- I6KLi2Tl3 (C2/m): r²SCAN+rVV10 centre of gravity of the occupied I 5p states with respect to the top of the valence band -1.68 eV
- AgBiGe2S6 (C2/c): r2SCAN centre of gravity of the occupied Ge 4s states with respect to the top of the valence band -10.50 eV, n(Ge 4p) per atom summed over filled states 2.2, n(S 3p) per atom summed over filled states 4.6, centre of gravity of the occupied S 3p states with respect to the top of the valence band -2.77 eV
- AuSeTl (Pmma): r²SCAN+rVV10 centre of gravity of the occupied Se 4p states with respect to the top of the valence band -2.59 eV
- Eu2AtBr3 (P63mc): r²SCAN+rVV10 centre of gravity of the occupied Br 4p states with respect to the top of the valence band -4.74 eV
- AgBr6InNa2 (R3): r²SCAN+rVV10 centre of gravity of the occupied Br 4p states with respect to the top of the valence band -1.88 eV
- Br6K2LaLi (P2_1/c): r²SCAN+rVV10 centre of gravity of the occupied Br 4p states with respect to the top of the valence band -0.85 eV
- Tl2MgMnBr6 (P21/c): r²SCAN+U+rVV10 centre of gravity of the occupied Br 4p states with respect to the top of the valence band -1.86 eV
- NpRb3S4 (P2/c): r²SCAN+rVV10 centre of gravity of the occupied S 3p states with respect to the top of the valence band -1.63 eV